Calculated properties

| Formula | Space group | Method | Remark | Result |
|---|---|---|---|---|
| CoPdPtAu | P4mm | r²SCAN | - | cell volume 59.48 Å³; number of formula units Z 1 |
| orthorhombic Ba4CoTi2O10 | #64 | r²SCAN+U | - | conventional cell volume 991.4 Å³; number of atoms in the cell 68 |
| tetragonal NiFe | #123 | EAM (force field) | - | cell volume V (6 atoms) 67.86 Å³ |
| LaOsI | P-3m1 | r²SCAN+rVV10 | - | unit cell volume 189.8 Å³; number of atoms in the cell 6 |
| orthorhombic Hf2P2TeSe | #44 | BEEF-vdW | - | conventional cell volume (12 atoms) 242.6 Å³ |
| rhombohedral InAl3P2As2 | #160 | PET-OMat-S+D3(BJ) (machine-learned potential) | - | volume of the unit cell (hexagonal axes, 24 atoms) 546.0 Å³ |
| pyrochlore Bi2Sn2O7 | #227 | HSE06 | - | unit cell volume (Z = 8) 1191 Å³ |
| orthorhombic LaYGe2 | #38 | r²SCAN | - | volume of the conventional unit cell 200.3 Å³; number of formula units Z 2 |
| cubic LiZnSn | #216 | PBEsol | - | conventional cell volume 224.3 Å³; number of atoms in the cell 12 |
| MnZnO2 | P3m1 | PBEsol | not the ground state | unit-cell volume 100.2 Å³; number of formula units Z 2; volume per atom 12.52 Å³ |
| tetragonal HfPtIn5 | #123 | r²SCAN | - | unit cell volume 154.7 Å³; number of formula units Z 1 |
| GeAs2Te4 | C2/m | r²SCAN+rVV10 | - | cell volume 401.4 Å³; number of atoms in the cell 14 |
| trigonal Mg3P2 | #164 | PBE+D3 | - | volume of the unit cell 94.92 Å³; number of formula units Z 1 |
| trigonal NaLa2PS2 | #164 | r²SCAN | - | unit cell volume (6 atoms) 158.4 Å³; volume per atom 26.40 Å³ |
| tetragonal ErTi2Ga4 | #139 | MACE-MPA-0 (machine-learned potential) | - | unit cell volume (14 atoms) 242.1 Å³ |
| rhombohedral InGaTe2 | #160 | SevenNet-0+D3(BJ) (machine-learned potential) | - | volume of the conventional unit cell (hexagonal axes) 391.4 Å³; number of atoms in the cell 12 |